1. AgCSO3F3 (space group R-3), (10-11) face, F termination above O (out of AgO), F, C (out of CF), S, O, F (out of CF), O, Ag (out of AgO) and F: r2SCAN+rVV10 height of occupied surface states above the valence-band maximum (VBM) 0.80 eV, isotropic part of the surface stress tensor (positive for tension) -0.1 N/m
2. Pt3Nb5O (space group P63/mcm), neutral vacant O site (Vac_O), 36-atom supercell, referenced to the pure elements: PBEsol (remark: doubtful) formation enthalpy 4.4 eV
3. two-layer CuC2S2O6F6: r2SCAN+rVV10 work of adhesion 0.17 J m-2, shear stiffness per unit area 12.3 GPa/nm, interlayer gap d_gap (nucleus to nucleus) 2.380 Å
4. Co2Nb2Ti3 (space group C2/m): r2SCAN partial DOS of Ti 3d states at EF per eV and Ti atom 0.60, partial DOS of Nb 4d states at EF per eV and Nb atom 0.56, partial DOS of Co 3d states at EF per eV and Co atom 0.33
5. Pt2TaMg (space group Pmm2): r2SCAN main component Vzz of the EFG tensor at Mg 0.99 ×10²¹ V/m², asymmetry parameter η of the Mg EFG tensor 0.69, magnitude of CQ(Mg) 4.76 MHz, highest-frequency Mg NQR line 1.33 MHz, main component Vzz of the EFG tensor at Ta -13.2 ×10²¹ V/m², asymmetry parameter η of the Ta EFG tensor 0.11
6. Ba2C (space group C2/m): r2SCAN atomic volume 40 A^3/atom
7. Rh2SrO6 (space group P-31m), (11-20) face, 5.2 Å thick: PBEsol net spin moment 0.0 μ_B/atom
8. Y8CSe4S3 (space group R-3m): r2SCAN 450 nm reflectance 22 %, 550 nm reflectance 32 %, 633 nm reflectance 55 %, 650 nm reflectance 58 %
9. BaSrAuGe2Si (space group Fmmm): r2SCAN ε2 at 0.5 eV excluding the intraband (Drude) term 18, ε2 at 0.75 eV excluding the intraband (Drude) term 39, ε2 at 1 eV excluding the intraband (Drude) term 21, ε2 at 1.25 eV excluding the intraband (Drude) term 15, ε2 at 1.5 eV excluding the intraband (Drude) term 11, ε2 at 2 eV excluding the intraband (Drude) term 18
10. Hf5Ge4 (space group P63/mcm): r2SCAN ε2 at 3 eV excluding the intraband (Drude) term 14, ε2 at 5 eV excluding the intraband (Drude) term 12
11. Nb14MoSn (space group P4/mmm): r2SCAN bulk resistivity times mean free path along the axis where the product is largest 8.37 ×10⁻¹⁶ Ω m²
12. Zr2TiSi2 (space group P4/mbm): PET-MAD-S 1.6 (machine-learned potential) atomic volume 18 A^3/atom